Simulation summary

Formula & Space group & Method & Result \\
\hline
monoclinic K5EuTaP4 & No. 9 & r2SCAN+rVV10 & electron density of states mass 2.7 m_e; effective density of conduction states at 300 K 1.1e+20 per cm³; distance to the next conduction band of its spin 0.01 eV; distance to the conduction bottom of the other spin 0.03 eV; hole density of states mass 25 m_e; effective density of valence states at 300 K 3.1e+21 per cm³ \\
Cd2(PO4)F & C2/c & r2SCAN meta-GGA & electron density of states mass 0.41 m_e; effective density of conduction states at 300 K 6.6e+18 per cm³; distance to the next conduction band 2.05 eV; hole mass 3.4 m_e; hole density of states mass 4.6 m_e; effective density of valence states at 300 K 2.5e+20 per cm³ \\
triclinic C15H16N2O3S & No. 2 & r2SCAN+rVV10 & electron density of states mass 13 m_e; effective density of conduction states at 300 K 1.2e+21 per cm³; distance to the next conduction band 0.00 eV; hole mass 35 m_e; hole density of states mass 13 m_e; effective density of valence states at 300 K 1.2e+21 per cm³ \\
monoclinic Fe8SiO12 & No. 11 & r2SCAN+U & electron density of states mass 14 m_e; effective density of conduction states at 300 K 1.4e+21 per cm³; distance to the next conduction band of its spin 0.00 eV; hole mass 12 m_e; hole density of states mass 17 m_e; effective density of valence states at 300 K 1.8e+21 per cm³ \\
tetragonal CaMgMo2O8 & No. 119 & r2SCAN meta-GGA & electron density of states mass 1.4 m_e; effective density of conduction states at 300 K 4.3e+19 per cm³; distance to the next conduction band 0.24 eV; hole mass 4.4 m_e; hole density of states mass 10 m_e; effective density of valence states at 300 K 8.2e+20 per cm³ \\
rhombohedral LaIrH6 & No. 166 & r2SCAN meta-GGA & electron density of states mass 3.4 m_e; effective density of conduction states at 300 K 1.6e+20 per cm³; distance to the next conduction band 0.00 eV; hole mass 7.8 m_e; hole density of states mass 22 m_e; effective density of valence states at 300 K 2.6e+21 per cm³ \\
Ag2Cr2TiSe6 & P-31m & r2SCAN meta-GGA & electron density of states mass 5.4 m_e; effective density of conduction states at 300 K 3.1e+20 per cm³; distance to the next conduction band of its spin 0.02 eV; hole mass 0.42 m_e; hole density of states mass 0.77 m_e; effective density of valence states at 300 K 1.7e+19 per cm³ \\